First-principles data

r2SCAN predicts that olivine-type Ca<sub>2</sub>Se<sub>4</sub>Si has a formation energy per atom of -1.55 eV/atom. PBEsol predicts that Mg<sub>3</sub>SeTe<sub>5</sub>Zn<sub>3</sub> [P3m1] has a formation energy per atom of -0.62 eV/atom. r2SCAN predicts that SrLaNi8B2 [P6/mmm] has a formation energy per atom of -0.30 eV/atom. r²SCAN+rVV10 predicts that AgAt (silver astatide) [F-43m] has a formation energy per atom of -0.09 eV/atom. LDA predicts that AgBa<sub>2</sub>Cu [R3m] has a formation energy per atom of -0.02 eV/atom. r2SCAN gives Eu<sub>5</sub>HSn<sub>3</sub> [I4/mcm] a formation energy per atom of -0.78 eV/atom. r²SCAN+SOC gives ordered Ba<sub>0.5</sub>Sr<sub>0.5</sub>Mg<sub>2</sub>AuAg [Amm2] a formation energy per atom of -0.44 eV/atom. r2SCAN gives GaPd<sub>2</sub>Y<sub>4</sub>Zn [R-3m] a formation energy per atom of -0.71 eV/atom.